According to r2SCAN+rVV10, K₃La₂AcSe₆ [C2/m, monoclinic] has a computed smallest direct band-gap energy Eg,dir of 2.82 eV and a computed band gap with SOC of 2.52 eV. According to PET-OMat-S (machine-learned potential), Al₂In₂PAsSb₂ [Amm2, orthorhombic] has a longitudinal sound velocity vl (polycrystalline) of 4.374 km/s, a transverse wave speed cT in a polycrystalline solid of 2.440 km/s and an elastic-constant Debye temperature TD of 263.7 K. According to r2SCAN+U+rVV10, CoSbO2(PO4) [Fddd] has a maximum magnetic moment on an individual atom of 2.56 Bohr magnetons, a saturation magnetisation μ_0M_s of 0.00 T and an energy by which FM order is favored over the best competing order of -3 meV per magnetic atom. According to r2SCAN+rVV10 with HSE06 band edges, Fe on the Zn site in ZnIn₂Te₃Se [P1, triclinic] (remark: further charges may be stable) has a zero-phonon line energy E_ZPL for capture of an electron by the defect with charge +1 of 1.35 eV, a relaxation energy for electron capture in charge state +1 of 0.14 eV, a mean phonon energy Eph for capture of an electron by the +1 charge state of 19 meV, a lower bound on the Huang–Rhys factor S for electron capture in charge state +1 of 7.2, a classical barrier for nonradiative electron capture in the +1 charge state of 2.70 eV and a free-to-bound emission peak (radiative electron capture, initial q = +1) of 1.21 eV. At the r2SCAN+rVV10 level, Ca₄LaAsSe₄ [I4/m, tetragonal] shows a net spin moment of 0.00 μB/atom. According to r2SCAN+U, Fe2TiO5 [Cmcm] has a B/G of 2.60, a longitudinal speed of sound of 8.12 km/s, a shear wave velocity of 4.09 km/s, a Debye velocity of 4.59 km/s, a Debye characteristic temperature of 606 K and a lower limit of lattice thermal conductivity of 1.8 W/mK. At the r2SCAN+rVV10 level, HfSe₂S [P1̄, triclinic] shows a net spin moment of 0.00 μB/atom. According to r2SCAN+rVV10, trigonal CaI₂ (0001) deposited on tetragonal BaS₃ (101) has a work of interfacial separation of 0.241 J m⁻², a minimum distance across the interface d_min of 2.87 Å and an interface dipole of 0.294 eV. At the HSE06 level, Nd₂Mo₄O₁₅ [P1̄, triclinic] (remark: 4f levels left out) shows a computed smallest direct band-gap energy Eg,dir of 3.89 eV. According to r2SCAN, Ba12Ag6Ga [Im-3] has a 4p-projected electron count per Ga site in the occupied bands of 3.5 and a gallium 4p band centre (filled states only, Fermi level at zero) of -0.51 eV. According to r2SCAN, IrGa₃ [Cmcm, orthorhombic] has a free-carrier plasma frequency of 4.44 eV, a Fermi-surface rms average of vF of 6.32 ×10⁵ m/s, a resistivity–mean free path product (ρλ) of 16.9 ×10⁻¹⁶ Ω m², an ωp,min of 3.37 eV, a Drude plasma energy (maximum over directions) of 5.02 eV and a resistivity scaling figure of merit ρλ for the best axis of 13.5 ×10⁻¹⁶ Ω m². At the r2SCAN+rVV10 level, ZnBeTe2 [Cm] shows a 3d-projected electron count per Zn site in the occupied bands of 10, a VBM-referenced center of mass of the occupied Zn 3d partial DOS of -7.00 eV, a 5s-projected electron count per Te site in the occupied bands of 1.6, a VBM-referenced center of mass of the occupied Te 5s partial DOS of -11.31 eV, a 5p-projected electron count per Te site in the occupied bands of 4.6 and a VBM-referenced center of mass of the occupied Te 5p partial DOS of -2.73 eV. At the r2SCAN+rVV10 level, (NH₄)₂PdCl₆ [P2₁/c, monoclinic] shows a formation energy of -0.72 eV atom⁻¹. Experimentally, (NH4)2PdCl6 (Fm-3m) has a formation enthalpy of -244.2 kcal/mol. At the DD-RSH-CAM level, Mg on Ga's site in alpha-Ga2O3 [R-3c] shows an emission FWHM at 300 K for electron capture in charge state 0 of 0.79 eV. According to HSE06, olivine-type Mg₂SiSe₄ has an ε∞ of 5.44, an index of refraction of 2.33, a birefringence δ of 0.118, a below-gap reflectance of 0.160 and an αe of 23.4 Å³ per formula unit. According to r2SCAN shifted to the HSE06 gap, Sr4Th3PuN8 [R-3m] has a zero-frequency electronic refractive index of 2.63, an ε∞ of 6.92, a refractive index at 589 nm of 2.83, a Δn (long-wavelength limit) of 0.246, a Δn at 589 nm of 0.261 and a direct absorption onset at α = 1 μm⁻¹ of 1.43 eV. According to r2SCAN, a complex of Hf on the Al site and Li on the Al site in wurtzite AlN has a charge-state transition level (1+/0) referenced to the VBM of 0.22 eV and an acceptor ionization energy (0/1−) of 0.79 eV. According to r2SCAN+rVV10 with HSE06 band edges, a film of cubic LiCl (100) on antiperovskite Sr₃BiN (100) has a valence band offset ΔEv (positive if lower in Sr₃BiN) of -4.75 eV and a conduction band offset ΔEc (positive if lower in Sr₃BiN) of 2.42 eV. At the r2SCAN level, Ca₂RuRh₃Si₄ [P4̄m2, tetragonal] shows a σ_abs/V for a small spherical nanoparticle in water at λ = 400–700 nm of 19 μm²/μm³ and a σ_abs/V for a small spherical nanoparticle in water at λ = 700–1350 nm of 7.6 μm²/μm³. At the r2SCAN level, Sc₄Rh₂AuIn [R3̄m, rhombohedral] shows an optical reflectivity R at 450 nm of 36 %, an optical reflectivity R at 550 nm of 32 %, an optical reflectivity R at 633 nm of 36 % and an optical reflectivity R at 650 nm of 39 %. According to r2SCAN + SOC, p-type transport in Li₄TiO₄ [Cmcm, orthorhombic] has a peak τ-scaled power factor σS²/τ at 300 K of 26 ×10¹⁰ W/(m K² s), a peak τ-scaled power factor σS²/τ at 600 K of 36 ×10¹⁰ W/(m K² s) and a peak τ-scaled power factor σS²/τ at 900 K of 37 ×10¹⁰ W/(m K² s). At the r2SCAN level, ScAl₂F₉ [P3̄m1, trigonal] shows an energy above the ground-state hull of 15 meV per atom, a cohesive energy of 5.58 eV atom⁻¹ and a mass per unit volume of 2.85 g/cm³. According to HSE06 + SOC, n-type conduction in MgZnSe₂ [R3m, rhombohedral] has a Seebeck coefficient α for a doping density of 1e+18/cm³ at 600 K of -353 μV/K, a Seebeck coefficient α for a doping density of 1e+19/cm³ at 600 K of -169 μV/K and a Seebeck coefficient α for a doping density of 1e+20/cm³ at 600 K of -51 μV/K. According to r2SCAN, In₂AlF₅ [P4/mmm, tetragonal] has an energy above the ground-state hull of 92 meV per atom, a cohesive energy of 4.38 eV atom⁻¹ and a mass per unit volume of 4.05 g/cm³.